{"compound": "V2Pd9Al", "space_group": "P4/mmm", "method": "r2SCAN", "ħω_p [eV]": 3.27, "rms band velocity at the Fermi level [×10⁵ m/s]": 3.18, "ρλ [×10⁻¹⁶ Ω m²]": 16.3, "smallest intraband plasma frequency [eV]": 1.73, "Drude plasma energy (maximum over directions) [eV]": 3.81, "resistivity scaling figure of merit ρλ for the best axis [×10⁻¹⁶ Ω m²]": 12.3}
{"compound": "Ho3AlC", "space_group": "Pm-3m", "method": "r2SCAN", "ħω_p [eV]": 0.79, "rms band velocity at the Fermi level [×10⁵ m/s]": 2.38, "ρλ [×10⁻¹⁶ Ω m²]": 205}
{"compound": "TaNiPtCu", "space_group": "I-4m2", "method": "r2SCAN", "ħω_p [eV]": 2.29, "rms band velocity at the Fermi level [×10⁵ m/s]": 2.38, "ρλ [×10⁻¹⁶ Ω m²]": 32.1, "smallest intraband plasma frequency [eV]": 1.37, "Drude plasma energy (maximum over directions) [eV]": 2.64, "resistivity scaling figure of merit ρλ for the best axis [×10⁻¹⁶ Ω m²]": 27.9}
{"compound": "Sc2HfIr5B2", "space_group": "P4/mbm", "method": "r2SCAN", "ħω_p [eV]": 3.63, "rms band velocity at the Fermi level [×10⁵ m/s]": 6.05, "ρλ [×10⁻¹⁶ Ω m²]": 23.7, "smallest intraband plasma frequency [eV]": 0.92, "Drude plasma energy (maximum over directions) [eV]": 6.15, "resistivity scaling figure of merit ρλ for the best axis [×10⁻¹⁶ Ω m²]": 8.40}
{"compound": "WMo", "space_group": "P-1", "method": "r2SCAN", "ħω_p [eV]": 7.20, "rms band velocity at the Fermi level [×10⁵ m/s]": 8.27, "ρλ [×10⁻¹⁶ Ω m²]": 8.28, "smallest intraband plasma frequency [eV]": 7.07, "Drude plasma energy (maximum over directions) [eV]": 7.31, "resistivity scaling figure of merit ρλ for the best axis [×10⁻¹⁶ Ω m²]": 7.99}
{"compound": "Sc4SbAsSe2", "space_group": "P2/m", "method": "r2SCAN", "ħω_p [eV]": 4.01, "rms band velocity at the Fermi level [×10⁵ m/s]": 5.37, "ρλ [×10⁻¹⁶ Ω m²]": 17.3, "smallest intraband plasma frequency [eV]": 3.67, "Drude plasma energy (maximum over directions) [eV]": 4.25, "resistivity scaling figure of merit ρλ for the best axis [×10⁻¹⁶ Ω m²]": 15.7}
{"compound": "Ca2Pt4AgGe3", "space_group": "P-4m2", "method": "r2SCAN", "ħω_p [eV]": 4.53, "rms band velocity at the Fermi level [×10⁵ m/s]": 5.59, "ρλ [×10⁻¹⁶ Ω m²]": 14.0, "smallest intraband plasma frequency [eV]": 3.67, "Drude plasma energy (maximum over directions) [eV]": 4.91, "resistivity scaling figure of merit ρλ for the best axis [×10⁻¹⁶ Ω m²]": 11.2}
{"compound": "Li2CrTiSe4", "space_group": "P2/m", "method": "r2SCAN", "ħω_p [eV]": 1.42, "rms band velocity at the Fermi level [×10⁵ m/s]": 2.26, "ρλ [×10⁻¹⁶ Ω m²]": 60.9, "smallest intraband plasma frequency [eV]": 0.44, "Drude plasma energy (maximum over directions) [eV]": 1.84, "resistivity scaling figure of merit ρλ for the best axis [×10⁻¹⁶ Ω m²]": 41.2}
{"compound": "gallium sesquitelluride", "space_group": "Cm", "method": "r2SCAN+rVV10", "ħω_p [eV]": 2.28, "rms band velocity at the Fermi level [×10⁵ m/s]": 5.15, "ρλ [×10⁻¹⁶ Ω m²]": 50.2, "smallest intraband plasma frequency [eV]": 0.41, "Drude plasma energy (maximum over directions) [eV]": 3.88, "resistivity scaling figure of merit ρλ for the best axis [×10⁻¹⁶ Ω m²]": 17.4}
{"compound": "VNi9Ge2", "space_group": "P4/mmm", "method": "r2SCAN", "ħω_p [eV]": 2.00, "rms band velocity at the Fermi level [×10⁵ m/s]": 1.99, "ρλ [×10⁻¹⁶ Ω m²]": 26.5, "smallest intraband plasma frequency [eV]": 1.32, "Drude plasma energy (maximum over directions) [eV]": 2.26, "resistivity scaling figure of merit ρλ for the best axis [×10⁻¹⁶ Ω m²]": 21.4}
{"compound": "Rh3Ir2Cu", "space_group": "P4/mmm", "method": "r2SCAN", "ħω_p [eV]": 6.79, "rms band velocity at the Fermi level [×10⁵ m/s]": 4.89, "ρλ [×10⁻¹⁶ Ω m²]": 5.60, "smallest intraband plasma frequency [eV]": 5.91, "Drude plasma energy (maximum over directions) [eV]": 7.20, "resistivity scaling figure of merit ρλ for the best axis [×10⁻¹⁶ Ω m²]": 5.07}
{"compound": "Hf3V8Al", "space_group": "R3m", "method": "r2SCAN", "ħω_p [eV]": 2.33, "rms band velocity at the Fermi level [×10⁵ m/s]": 1.77, "ρλ [×10⁻¹⁶ Ω m²]": 18.4, "smallest intraband plasma frequency [eV]": 2.18, "Drude plasma energy (maximum over directions) [eV]": 2.41, "resistivity scaling figure of merit ρλ for the best axis [×10⁻¹⁶ Ω m²]": 17.3}
{"compound": "La2Ir3Al9", "space_group": "Cmcm", "method": "r2SCAN", "ħω_p [eV]": 2.95, "rms band velocity at the Fermi level [×10⁵ m/s]": 4.03, "ρλ [×10⁻¹⁶ Ω m²]": 24.3, "smallest intraband plasma frequency [eV]": 2.13, "Drude plasma energy (maximum over directions) [eV]": 3.46, "resistivity scaling figure of merit ρλ for the best axis [×10⁻¹⁶ Ω m²]": 18.4}
{"compound": "Mg4In7Bi", "space_group": "C2/m", "method": "r2SCAN", "ħω_p [eV]": 6.18, "rms band velocity at the Fermi level [×10⁵ m/s]": 10.1, "ρλ [×10⁻¹⁶ Ω m²]": 13.5, "smallest intraband plasma frequency [eV]": 5.34, "Drude plasma energy (maximum over directions) [eV]": 6.68, "resistivity scaling figure of merit ρλ for the best axis [×10⁻¹⁶ Ω m²]": 11.8}
{"compound": "Sc2Mg3Ag4", "space_group": "P-3m1", "method": "r2SCAN", "ħω_p [eV]": 4.34, "rms band velocity at the Fermi level [×10⁵ m/s]": 4.90, "ρλ [×10⁻¹⁶ Ω m²]": 13.9, "smallest intraband plasma frequency [eV]": 4.19, "Drude plasma energy (maximum over directions) [eV]": 4.42, "resistivity scaling figure of merit ρλ for the best axis [×10⁻¹⁶ Ω m²]": 13.7}
{"compound": "ErAuSn", "space_group": "P63mc", "method": "r2SCAN", "ħω_p [eV]": 1.74, "rms band velocity at the Fermi level [×10⁵ m/s]": 4.78, "ρλ [×10⁻¹⁶ Ω m²]": 97.9, "smallest intraband plasma frequency [eV]": 1.14, "Drude plasma energy (maximum over directions) [eV]": 1.97, "resistivity scaling figure of merit ρλ for the best axis [×10⁻¹⁶ Ω m²]": 80.6}